{"compound": "Al₂Pd₃Li₃", "space_group": "R3m", "method": "r2SCAN", "E_above_hull [meV per atom]": 0.0, "crystal binding energy relative to isolated atoms [eV atom⁻¹]": 3.70, "electronic density of states at the Fermi level N(E_F) [per eV per atom]": 0.33, "bare electronic specific heat coefficient γ [mJ/(mol K²)]": 6.16, "ρ [g/cc]": 5.99}
{"compound": "NiCoY", "space_group": "P6̄m2", "method": "r2SCAN", "E_above_hull [meV per atom]": 121, "crystal binding energy relative to isolated atoms [eV atom⁻¹]": 4.64, "electronic density of states at the Fermi level N(E_F) [per eV per atom]": 0.24, "bare electronic specific heat coefficient γ [mJ/(mol K²)]": 1.68, "ρ [g/cc]": 6.65}
{"compound": "Ba4LaPu3O12", "space_group": "Im-3m", "method": "r2SCAN", "E_above_hull [meV per atom]": 62, "crystal binding energy relative to isolated atoms [eV atom⁻¹]": 6.05, "electronic density of states at the Fermi level N(E_F) [per eV per atom]": 0.76, "bare electronic specific heat coefficient γ [mJ/(mol K²)]": 36.0, "ρ [g/cc]": 7.71, "formation energy with SOC [eV atom⁻¹]": -3.293}
{"compound": "zirconium diantimonide (ZrSb₂)", "space_group": "Pnnm", "method": "r2SCAN", "E_above_hull [meV per atom]": 0.0, "crystal binding energy relative to isolated atoms [eV atom⁻¹]": 4.23, "electronic density of states at the Fermi level N(E_F) [per eV per atom]": 0.17, "bare electronic specific heat coefficient γ [mJ/(mol K²)]": 1.20, "ρ [g/cc]": 7.48, "formation energy with SOC [eV atom⁻¹]": -0.637}
{"compound": "AlRhY", "space_group": "Pnma", "method": "r2SCAN", "E_above_hull [meV per atom]": 0.0, "crystal binding energy relative to isolated atoms [eV atom⁻¹]": 5.34, "electronic density of states at the Fermi level N(E_F) [per eV per atom]": 0.55, "bare electronic specific heat coefficient γ [mJ/(mol K²)]": 3.90, "ρ [g/cc]": 6.35}
{"compound": "Ga₂CoMn", "space_group": "I4/mmm", "method": "r2SCAN", "E_above_hull [meV per atom]": 50, "crystal binding energy relative to isolated atoms [eV atom⁻¹]": 3.59, "electronic density of states at the Fermi level N(E_F) [per eV per atom]": 0.28, "bare electronic specific heat coefficient γ [mJ/(mol K²)]": 2.64, "ρ [g/cc]": 8.04}
{"compound": "ZnPdRh2O6", "space_group": "Cmmm", "method": "r2SCAN", "E_above_hull [meV per atom]": 72, "crystal binding energy relative to isolated atoms [eV atom⁻¹]": 4.30, "electronic density of states at the Fermi level N(E_F) [per eV per atom]": 0.51, "bare electronic specific heat coefficient γ [mJ/(mol K²)]": 11.9, "ρ [g/cc]": 7.17}
{"compound": "In₂AuSc", "space_group": "P4/mmm", "method": "r2SCAN", "E_above_hull [meV per atom]": 66, "crystal binding energy relative to isolated atoms [eV atom⁻¹]": 3.57, "electronic density of states at the Fermi level N(E_F) [per eV per atom]": 0.44, "bare electronic specific heat coefficient γ [mJ/(mol K²)]": 4.12, "ρ [g/cc]": 9.48, "formation energy with SOC [eV atom⁻¹]": -0.520}
{"compound": "Cr₂CaRb₃Br₉", "space_group": "P3̄m1", "method": "r2SCAN+U+rVV10", "E_above_hull [meV per atom]": 41, "electronic density of states at the Fermi level N(E_F) [per eV per atom]": 0.07, "bare electronic specific heat coefficient γ [mJ/(mol K²)]": 2.6, "ρ [g/cc]": 4.00}
{"compound": "SnPt₂Sc", "space_group": "Cmcm", "method": "r2SCAN", "E_above_hull [meV per atom]": 34, "crystal binding energy relative to isolated atoms [eV atom⁻¹]": 5.66, "electronic density of states at the Fermi level N(E_F) [per eV per atom]": 0.31, "bare electronic specific heat coefficient γ [mJ/(mol K²)]": 2.92, "ρ [g/cc]": 12.37, "formation energy with SOC [eV atom⁻¹]": -0.961}
{"compound": "Sn₄IrRh", "space_group": "P4/mmm", "method": "r2SCAN", "E_above_hull [meV per atom]": 3, "crystal binding energy relative to isolated atoms [eV atom⁻¹]": 4.62, "electronic density of states at the Fermi level N(E_F) [per eV per atom]": 0.33, "bare electronic specific heat coefficient γ [mJ/(mol K²)]": 4.62, "ρ [g/cc]": 9.96, "formation energy with SOC [eV atom⁻¹]": -0.339}
{"compound": "AuCu₄La₂Ge₃", "space_group": "P4̄m2", "method": "r2SCAN", "E_above_hull [meV per atom]": 53, "crystal binding energy relative to isolated atoms [eV atom⁻¹]": 4.39, "electronic density of states at the Fermi level N(E_F) [per eV per atom]": 0.37, "bare electronic specific heat coefficient γ [mJ/(mol K²)]": 8.8, "ρ [g/cc]": 8.54, "formation energy with SOC [eV atom⁻¹]": -0.544}
{"compound": "AuNiFe₂", "space_group": "P4/mmm", "method": "r2SCAN", "E_above_hull [meV per atom]": 61, "crystal binding energy relative to isolated atoms [eV atom⁻¹]": 4.35, "electronic density of states at the Fermi level N(E_F) [per eV per atom]": 0.43, "bare electronic specific heat coefficient γ [mJ/(mol K²)]": 4.04, "ρ [g/cc]": 11.7, "formation energy with SOC [eV atom⁻¹]": -0.022}
{"compound": "In2NpBr3F3", "space_group": "Imm2", "method": "r2SCAN", "E_above_hull [meV per atom]": 214, "crystal binding energy relative to isolated atoms [eV atom⁻¹]": 3.91, "electronic density of states at the Fermi level N(E_F) [per eV per atom]": 0.51, "bare electronic specific heat coefficient γ [mJ/(mol K²)]": 10.71, "ρ [g/cc]": 6.20}
{"compound": "Al₅MgSc₂", "space_group": "Amm2", "method": "r2SCAN", "E_above_hull [meV per atom]": 71, "crystal binding energy relative to isolated atoms [eV atom⁻¹]": 3.83, "electronic density of states at the Fermi level N(E_F) [per eV per atom]": 0.32, "bare electronic specific heat coefficient γ [mJ/(mol K²)]": 6.08, "ρ [g/cc]": 2.90}
{"compound": "AgAu3Al2", "space_group": "C2/m", "method": "r2SCAN", "E_above_hull [meV per atom]": 72, "crystal binding energy relative to isolated atoms [eV atom⁻¹]": 3.62, "electronic density of states at the Fermi level N(E_F) [per eV per atom]": 0.27, "bare electronic specific heat coefficient γ [mJ/(mol K²)]": 3.84, "ρ [g/cc]": 12.21, "formation energy with SOC [eV atom⁻¹]": -0.248}